Computed values

We ran r2SCAN+U on Mg3Ge3V2O12 (R3) and found that its net moment per formula unit is 0.00 μB.

We ran r2SCAN meta-GGA on Pr4Ni3C5 (C2/m) (remark: 4f moments left out) and found that its total magnetic moment is 0.00 μB/formula unit.

When BeY2O4 (Pnma) is calculated with r2SCAN meta-GGA, the total magnetic moment is 0.00 μB/formula unit.

When Nd2CuO4 (Fmmm) is calculated with r2SCAN meta-GGA, the total spin moment per formula unit is 0.00 μB.